First-principles data

MgTi5N6 (C2/m) / r²SCAN / magnetic moment: 0.00 μB/formula unit
SnCdLi2S4 (C2/m) / r²SCAN+rVV10 / magnetic moment per formula unit: 0.00 μB
Be2BPN4 (I-4) / r²SCANh / net magnetic moment: 0.00 μB/formula unit
PtLa2CaO6 (P21/c) / r²SCAN / total magnetic moment per formula unit: 0.00 Bohr magnetons
BeLiF3 (Pnma) / r²SCAN / magnetic moment per formula unit: 0.00 μB
IrAg (P4/mmm) / r²SCAN (remark: another spin order may be lower) / total magnetic moment: 0.96 μB/formula unit
PbCsF3 (Pnma) / r²SCAN / magnetic moment: 0.00 μB/formula unit
HgNa2S2 (Pnnm) / r²SCAN+rVV10 / net moment per formula unit: 0.00 μB
MgRu2Si2 (I4/mmm) / PBE / total magnetic moment per formula unit: 0.00 Bohr magnetons
PtRh2Ti3 (Cmmm) / r²SCAN / magnetic moment: 0.00 μB/formula unit
TiFeCoGe (F-43m) / r²SCAN / total spin moment: 0.00 μB/formula unit
SnCuCo2Ge (Pmma) / r²SCAN+rVV10 / net moment per formula unit: 1.09 μB
inverse spinel In2MgS4 (Imma) / r²SCAN / total magnetization: 0.00 μB per formula unit
Co3GeSi2 (Pmc21) / r²SCAN / net magnetic moment: 0.00 μB/formula unit
MgAl3GeN5 (C2221) / r²SCAN / magnetic moment: 0.00 μB per formula unit
AgCu2AsTe4 (I-42m) / HSE06 / total magnetic moment: 0.00 μB/formula unit